Calculated properties

Within r2SCAN meta-GGA, Cs$_2$NaErF$_6$ double perovskite is found to have a bulk modulus divided by modulus of rigidity of 1.82, a longitudinal speed of sound of 3.59 km s⁻¹, a transverse sound velocity of 2.02 km s⁻¹, a Debye-averaged speed of sound of 2.25 km s⁻¹, a Debye temperature (Θ$_D$) of 255 K and a κ$_L$,min of 0.61 W/mK. monetite (dicalcium phosphate) in P1, #1 was studied in r2SCAN meta-GGA, where its bulk modulus divided by modulus of rigidity equals 1.87, its longitudinal speed of sound equals 6.84 km s⁻¹, its transverse sound velocity equals 3.82 km s⁻¹, its Debye-averaged speed of sound equals 4.26 km s⁻¹, its Debye temperature (Θ$_D$) equals 569 K and its κ$_L$,min equals 1.6 W/mK. Within r2SCAN meta-GGA, LiCa3RuO6 in R-3c is found to have a bulk modulus divided by modulus of rigidity of 1.79, a longitudinal speed of sound of 6.95 km s⁻¹, a transverse sound velocity of 3.94 km s⁻¹, a Debye-averaged speed of sound of 4.38 km s⁻¹, a Debye temperature (Θ$_D$) of 570 K and a κ$_L$,min of 1.6 W/mK. Fe2CoAl4 in I4/mmm was studied in r2SCAN meta-GGA (remark: metallic, and in good metals electrons carry most of the heat), where its bulk modulus divided by modulus of rigidity equals 1.43, its longitudinal speed of sound equals 6.69 km s⁻¹, its transverse sound velocity equals 4.03 km s⁻¹, its Debye-averaged speed of sound equals 4.45 km s⁻¹, its Debye temperature (Θ$_D$) equals 557 K and its κ$_L$,min equals 1.4 W/mK. Within r²SCAN+rVV10, In$_5$Te$_6$ in C2/m, #12 (remark: metallic, and in good metals electrons carry most of the heat) is found to have a bulk modulus divided by modulus of rigidity of 1.90, a longitudinal speed of sound of 3.34 km s⁻¹, a transverse sound velocity of 1.86 km s⁻¹, a Debye-averaged speed of sound of 2.07 km s⁻¹, a Debye temperature (Θ$_D$) of 198 K and a κ$_L$,min of 0.40 W/mK.